Simulation summary

| Formula | Space group | Theory | Remark | Result |
|---|---|---|---|---|
| MoAu$_{2}$ intermetallic | P6/mmm, no. 191 | DFT (r2SCAN) | other calculations of this phase find no net moment | net moment per formula unit 0.91 μB |
| NaAg$_{7}$Al$_{8}$O$_{16}$ (sodium silver aluminum oxide) | P$\bar{6}$m2, no. 187 | hybrid DFT (HSE06) | - | net moment 0.00 μB/formula unit |
| HfCrN$_{2}$ (hafnium chromium nitride) | Imm2, no. 44 | DFT (PBE) | another spin order may be lower | total spin moment 2.02 μB per formula unit |
| MgZrNi2 | Fm-3m | DFT (r2SCAN) | - | total spin moment 0.00 μB per formula unit |
| Sr$_{4}$RuO$_{6}$ (strontium ruthenium oxide) | R$\bar{3}$c, no. 167 | DFT (r2SCAN) | - | net magnetic moment 0.00 μB/formula unit |
| Na$_{4}$W$_{5}$S$_{20}$ (sodium tungsten sulfide) | P1, no. 1 | DFT (r2SCAN) | - | net moment per formula unit 0.00 μB |
| Tm$_{3}$Pt$_{2}$Ga$_{9}$ intermetallic | Immm, no. 71 | DFT (r2SCAN) | 4f moments left out | magnetic moment per formula unit 0.00 μB |
| MnCoTe2 | P-3m1 | DFT (r2SCAN) | - | net magnetic moment 6.02 μB/formula unit |
| Li$_{7}$BaCd intermetallic | Amm2, no. 38 | DFT (r2SCAN) | - | net moment 0.00 μB/formula unit |
| VMoCoAgZnSi | P4/nmm | DFT (r2SCAN) | the magnetic order is undecided | net magnetic moment per formula unit 1.85 μB |
| RbNa$_{7}$Co$_{2}$O$_{6}$ (rubidium sodium cobalt oxide) | C2/m, no. 12 | r2SCAN+U | - | total spin moment per formula unit 0.00 μB |
| AsFeS | P2$_{1}$/c, no. 14 | DFT (r2SCAN) | - | total spin moment 0.00 μB/formula unit |
| Ag8Al7HfTe16 | I-4 | HSEsol | - | net moment per formula unit 1.00 μB |
| Ti$_{3}$VAl$_{2}$N$_{2}$ (titanium vanadium aluminum nitride) | P3m1, no. 156 | DFT (r2SCAN) | - | magnetic moment per formula unit 0.00 μB |
| BeGa$_{2}$Te$_{2}$ (beryllium gallium telluride) | P$\bar{3}$m1, no. 164 | r2SCAN+rVV10 | - | magnetic moment 0.00 μB/formula unit |
| ZrTaPt$_{2}$Zn$_{2}$ intermetallic | Pmmn, no. 59 | DFT (r2SCAN) | - | magnetic moment 0.00 μB per formula unit |
| TmPtAl | P-62m | DFT (PBE) | 4f moments left out | net moment 0.00 μB per formula unit |
| FeNi intermetallic | Pm$\bar{3}$m, no. 221 | AM05 | - | magnetic moment 3.49 μB/formula unit |
| MgSe$_{3}$Si | I$\bar{4}$2d, no. 122 | r2SCAN+rVV10 | - | magnetic moment 0.00 μB/formula unit |
| Ni$_{18}$Al$_{4}$GaSi (nickel aluminum gallium silicide) | I4/mmm, no. 139 | TASK | another spin order may be lower | total magnetic moment per formula unit 4.65 μB |
| Nd$_{2}$CuS$_{4}$ (neodymium copper sulfide) | I4/mmm, no. 139 | DFT (PBEsol) | another spin order may be lower | magnetic moment 5.98 μB per formula unit |
| MnPtIn intermetallic | P6$_{3}$/mmc, no. 194 | DFT (LDA) | - | net moment per formula unit 3.80 μB |
| Ti$_{5}$Ru$_{7}$Sn$_{3}$ intermetallic | P3m1, no. 156 | DFT (r2SCAN) | - | magnetic moment 0.00 μB/formula unit |
| Hf$_{3}$Ni$_{6}$Si$_{8}$ (hafnium nickel silicide) | P4/mmm, no. 123 | DFT (r2SCAN) | - | net moment 0.00 μB per formula unit |
| B$_{2}$F$_{2}$O$_{7}$P$_{2}$ | P$\bar{1}$, no. 2 | DFT (r2SCAN) | - | total magnetic moment per formula unit 0.00 μB |
| LaCo intermetallic | Cmcm, no. 63 | DFT (r2SCAN) | - | total magnetic moment 0.00 μB/formula unit |
| WV$_{2}$CrN$_{4}$ (tungsten vanadium chromium nitride) | Cmmm, no. 65 | DFT (r2SCAN) | another spin order may be lower | total magnetic moment per formula unit 5.37 μB |
| hexagonal GaMnPt | P6$_{3}$/mmc, no. 194 | PBE0 | - | net moment 4.37 μB per formula unit |
| AcIr$_{4}$B$_{4}$ (actinium iridium boride) | P4$_{2}$/n, no. 86 | DFT (PBEsol) | - | magnetic moment 0.00 μB per formula unit |
| RhSeSi | P2$_{1}$/c, no. 14 | r2SCAN+rVV10 | - | magnetic moment per formula unit 0.00 μB |
| YI (yttrium iodide) | P4/nmm, no. 129 | r2SCAN+rVV10 | - | total magnetic moment per formula unit 0.00 μB |
| KNaMg2F6 | Fm-3m | r2SCAN+U | - | magnetic moment 0.00 μB per formula unit |